orthorhombic B4Nb2Sc (Immm, orthorhombic) was studied in GGA-PBEsol, where its cell volume equals 147.5 Å³ and its number of formula units Z equals 2. Within r2SCAN+rVV10, rhombohedral Ba6NP3 (R-3, rhombohedral) is found to have a unit cell volume (hexagonal axes, 60 atoms) of 2177 Å³. tetragonal ClFeO4W (P4/nmm, tetragonal) was studied in r2SCAN+rVV10 (remark: not the ground state), where its cell volume V equals 234.1 Å³ and its number of formula units Z equals 2. Within r²SCAN, orthorhombic Al3Cu2Mn2 (Cmmm, orthorhombic) is found to have a unit cell volume of 189.4 Å³ and a number of formula units Z of 2. Within r²SCAN, orthorhombic CuO6Rh2 (Pmn21, orthorhombic) is found to have a cell volume V of 182.5 Å³, a number of formula units Z of 2 and a volume per atom of 10.14 Å³. NbAs2 (Pa-3) was studied in PET-OMat-S (machine-learned potential), where its unit cell volume equals 266.2 Å³ and its number of atoms in the cell equals 12. Within r²SCAN, hexagonal K2NaSb (P63mc, hexagonal) is found to have a unit cell volume of 311.4 Å³ and a number of atoms in the cell of 8. cubic C6Cs2N6RuZn (Fm-3m, cubic) was studied in MACE-MPA-0 (machine-learned potential), where its cell volume (64 atoms) equals 1254 Å³. hexagonal KLiTe (P-6m2, hexagonal) was studied in r2SCAN+D3(BJ), where its cell volume V (3 atoms) equals 93.00 Å³ and its volume per atom equals 31.00 Å³. alpha-BeCl2 (Ibam) was studied in MACE-MPA-0+D3(BJ) (machine-learned potential), where its unit cell volume equals 271.1 Å³ and its number of atoms in the cell equals 12. tetragonal Al4Co5Cu (P4/mmm, tetragonal) was studied in r²SCAN, where its unit cell volume equals 111.6 Å³ and its number of formula units Z equals 1. tetragonal CoNSr (P42/mmc, tetragonal) was studied in r²SCAN, where its cell volume V equals 101.3 Å³, its number of formula units Z equals 2 and its volume per atom equals 16.89 Å³. Within HSE, Ti3GeO8 (C222) is found to have a unit cell volume (24 atoms) of 266.4 Å³. rhombohedral Al2Mo4W (R3m, rhombohedral) was studied in EAM (force field), where its unit cell volume (hexagonal axes) equals 340.8 Å³ and its number of formula units Z equals 3. NiPt5Fe2 (I4/mmm) was studied in r²SCAN, where its unit cell volume equals 227.0 Å³, its number of atoms in the cell equals 16 and its volume per atom equals 14.18 Å³. trigonal Co2MoRh (P3m1, trigonal) was studied in GGA-PBEsol, where its unit cell volume (4 atoms) equals 50.11 Å³. Within r²SCAN, rhombohedral Cu4S3 (R-3m, rhombohedral) is found to have a cell volume V (hexagonal axes, 42 atoms) of 697.2 Å³. Within r²SCAN, Zr3PtGa5 (P-62m) is found to have a unit cell volume of 156.3 Å³ and a number of formula units Z of 1. Within r2SCAN+rVV10, RbPrCdS3 (Cmcm) is found to have a cell volume V of 681.1 Å³ and a number of formula units Z of 4. Within CHGNet 0.3.0 (machine-learned potential), orthorhombic Cr2Mn (Cmcm, orthorhombic) is found to have a conventional cell volume (Z = 4) of 137.3 Å³. Within PET-OMAD-S (machine-learned potential), orthorhombic InNZr2 (Cmcm, orthorhombic) is found to have a unit cell volume of 268.3 Å³ and a number of formula units Z of 4. trigonal AlInN2 (P3m1, trigonal) was studied in GGA-PBE, where its cell volume (4 atoms) equals 53.12 Å³. monoclinic LaO4Ta (P21/c, monoclinic) was studied in MACE-MPA-0 (machine-learned potential), where its unit cell volume equals 334.9 Å³ and its number of formula units Z equals 4. Within PBE+D3(BJ), monoclinic Hf2S6Zr (C2/m, monoclinic) is found to have a unit cell volume (18 atoms) of 388.8 Å³. monoclinic O12S3Sb2 (P21/c, monoclinic) was studied in r²SCAN, where its volume of the unit cell equals 1014 Å³ and its number of atoms in the cell equals 68. tetragonal GaInTi2 (P4/mmm, tetragonal) was studied in r2SCAN+D3(BJ), where its cell volume V equals 67.38 Å³, its number of formula units Z equals 1 and its volume per atom equals 16.85 Å³. YHf2Zr (P-6m2) was studied in MACE-MPA-0 (machine-learned potential), where its conventional cell volume (4 atoms) equals 98.63 Å³. rhombohedral AuF6Fe (R-3, rhombohedral) was studied in HSE, where its volume of the conventional unit cell (hexagonal axes, Z = 3) equals 350.0 Å³. Within GGA-PBEsol, tetragonal Ge2O7Sc2 (P43212, tetragonal) is found to have a unit cell volume (44 atoms) of 505.2 Å³. Within GGA-PBEsol, orthorhombic LaLiO6Tc2 (Pmc21, orthorhombic) is found to have a volume of the conventional unit cell (Z = 2) of 229.6 Å³. tetragonal O5V2 (I-4, tetragonal) was studied in r2SCAN+rVV10, where its conventional cell volume (70 atoms) equals 803.6 Å³ and its volume per atom equals 11.48 Å³. Within PET-OMat-S (machine-learned potential), monoclinic Ge4MgSr4Zn3 (C2/c, monoclinic) is found to have a volume of the conventional unit cell of 1237 Å³ and a number of atoms in the cell of 48.